First-principles data

* TaNb2Au6Al3 (space group Cmmm, no. 65): DFT-HSE06 volume of the conventional unit cell 399.3 Å³, number of atoms in the cell 24, volume per atom 16.64 Å³
* CdHg3S2TeSe (space group Imm2): DFT-r2SCAN unit cell volume 931.7 Å³, number of formula units Z 4
* Na2Mg3Pb2 (space group Ibam, no. 72): DFT-r2SCAN volume of the unit cell (28 atoms) 723.0 Å³
* Ti4Al2CO (space group P-3m1, no. 164): DFT-PBEsol unit-cell volume 105.2 Å³, number of formula units Z 1
* GaBrI2 (space group P-1): rVV10 cell volume 302.2 Å³, number of formula units Z 2, volume per atom 37.78 Å³
* KSn2I4Br (space group Cmcm, no. 63): DFT-r2SCAN unit-cell volume 1481 Å³, number of formula units Z 4
* Sn (elemental tin) (space group P6_3/mmc, no. 194): DFT-PBEsol cell volume (8 atoms) 278.8 Å³
* CsSnSe3 (space group P-1): DFT-r2SCAN unit cell volume 363.8 Å³, number of formula units Z 2, volume per atom 36.38 Å³
* SnSiC2 (space group R3m, no. 160): DFT-PBEsol cell volume (hexagonal axes) 156.6 Å³, number of formula units Z 3
* Ag2CO3 (disilver carbonate) (space group C2/m, no. 12): PET-OMAD-S (machine-learned potential) cell volume V 303.9 Å³, number of atoms in the cell 24
* SnSi2 (space group C2/m, no. 12): DFT-r2SCAN unit-cell volume (Z = 4) 293.7 Å³
* RbKHgTe (space group F-43m, no. 216): r²SCAN+D3(BJ) conventional cell volume (Z = 4) 586.7 Å³, volume per atom 36.67 Å³
* zincblende gallium monophosphide: DFT-PBE conventional cell volume 170.4 Å³, number of formula units Z 4
* LaYRhAl4Si2 (space group Amm2, no. 38): DFT-r2SCAN unit cell volume (Z = 2) 369.5 Å³, volume per atom 20.53 Å³
* ZrTi2Ru3 (space group P4/mmm): DFT-HSE06 cell volume (Z = 1) 91.26 Å³
* In3As2Sb (space group P-3m1): DFT-r2SCAN unit cell volume 148.5 Å³, number of atoms in the cell 6